CaVF4 (space group C2/c) / r²SCAN+U / specific heat at constant volume at 298 K: 0.769 J/g·K
GeSi$_{2}$O$_{6}$ (space group C2/c, monoclinic), hole carriers / HSE06 + SOC / Seebeck coefficient α for a doping density of 1e+18/cm³ at 300 K: 638 μV K⁻¹ / Seebeck coefficient α for a doping density of 1e+19/cm³ at 300 K: 441 μV K⁻¹ / Seebeck coefficient α for a doping density of 1e+20/cm³ at 300 K: 250 μV K⁻¹ / Seebeck coefficient α for a doping density of 1e+21/cm³ at 300 K: 103 μV K⁻¹
P-3m1 SrMg2Bi2(0001) on Fm-3m Rb2Se(111) / r²SCAN+rVV10 / interfacial work of separation: 0.47 J/m^2 / minimum interfacial distance: 2.56 angstrom / dipole-induced potential shift at the interface: 2.20 eV
NaInO2 (space group R-3m), (0001) surface, ending in half a plane of Na over O / r2SCAN / γ$_{surf}$: 1.09 J/m^2
PtPdMg$_{2}$H$_{8}$ (space group C2/m, monoclinic) / r²SCAN+SOC / average volume per atom: 9.3 A^3/atom
CaBaGe (space group P4/nmm, tetragonal) / r2SCAN / conduction-band density-of-states effective mass: 0.25 m_0 / N$_{c}$ at 300 K: 3.1e+18 cm^-3 / energy separation to the next conduction band: 0.91 eV / effective hole mass: 0.99 m_0 / DOS effective mass m*$_{DOS}$ (holes): 1.7 m_0 / effective density of states in the valence band at 300 K: 5.6e+19 cm^-3
Zn$_{3}$MgO$_{4}$ (space group Cm, monoclinic) / r2SCAN (remark: signs depend on the cell's orientation) / Pockels coefficient r$_{42}$: 0.47 pm/V / Pockels coefficient r$_{23}$: 0.43 pm/V / Pockels coefficient r$_{53}$: -0.43 pm/V / Pockels coefficient r$_{31}$: -0.20 pm/V
tetragonal Tm$_{2}$Ge$_{2}$O$_{7}$ / r²SCAN shifted to the HSE06 gap / long-wavelength limit of the optical refractive index n$_{∞}$: 1.81 / ion-clamped dielectric constant: 3.29 / real refractive index (589 nm): 1.84 / long-wavelength Δn: 0.019 / birefringence Δn at 589 nm: 0.019 / Abbe number: 54